DFT results

tetragonal ordered Ge0.5Si2Sn0.5C2 [I-4, tetragonal]; PET-OMat-S+D3(BJ) (machine-learned potential); volume 13.0 Å³/atom